First-principles data

MgBa8 [I4/mmm] | r²SCAN | relative change in magnetic moment per unit volumetric strain, (dM/M)/(dV/V): 0.80 | bulk modulus of elasticity: 8.7 GPa
ZnFeSb2 [P-3m1] | r²SCAN | relative change in magnetic moment per unit volumetric strain, (dM/M)/(dV/V): 1.12 | bulk modulus of elasticity: 65.4 GPa
PdCo2Y3 [P4/mmm] | r²SCAN | relative change in magnetic moment per unit volumetric strain, (dM/M)/(dV/V): 1.24 | bulk modulus of elasticity: 82.6 GPa
ZnVO3 [P-1] | r2SCAN+U | relative change in magnetic moment per unit volumetric strain, (dM/M)/(dV/V): 0.23
PtRh6Cr5 [Immm] | r²SCAN | relative change in magnetic moment per unit volumetric strain, (dM/M)/(dV/V): 1.19 | bulk modulus of elasticity: 200 GPa
CrAg2F6 [P4_2/mnm] | r2SCAN+U | relative change in magnetic moment per unit volumetric strain, (dM/M)/(dV/V): -0.56 | bulk modulus of elasticity: 75.3 GPa
Ag4TiSc [P4/mmm] | r²SCAN | relative change in magnetic moment per unit volumetric strain, (dM/M)/(dV/V): 1.71 | bulk modulus of elasticity: 108 GPa
Ga5Co2Ti4 [P2/m] | r²SCAN | relative change in magnetic moment per unit volumetric strain, (dM/M)/(dV/V): 3.11 | bulk modulus of elasticity: 128 GPa